Calculated properties

* Fe2O3(OH) (C2/m): r²SCAN+rVV10 calculated electronic band gap 0.0 eV
* Ca5LaC2 (P4/nmm): DFT (r2SCAN) E_compound − E_competing phases -12 meV atom⁻¹
* ZrSiO (P4/nmm): LAK density of states N(E) averaged over approximately EF ± 0.2 eV 0.157 states/eV per atom
* L12 AgPt3 (Pm-3m): LAK density of states N(E) averaged over approximately EF ± 0.4 eV 0.860 states/eV per atom
* ordered Sr0.5Ca0.5GaAl (P-6m2): DFT (r2SCAN) total magnetic moment per atom 0.0 Bohr magnetons per atom
* LuGeF7 (P63/m): DFT (r2SCAN) mean atomic volume 13 A^3/atom
* SbSI (I-4): hybrid DFT (HSE06) calculated electronic band gap 1.9 eV [lab value: SbSI (phase not stated): optical gap = 1.95 eV (single crystal, light polarized perpendicular to spontaneous polarization, optical absorption)]
* Zn3SrO4 (I-42m): a calculation of effective masses (r²SCAN on HSE06's structure, without spin-orbit coupling) average hole effective mass 3.78 m_0, electron effective mass for density of states calculations 0.28 m_0, lightest principal electron mass 0.28 m_0, maximum directional electron effective mass 0.28 m_0, CB to CB+1 separation ΔE at the CBM k-point 3.95 eV, hole density-of-states effective mass 6.99 m_0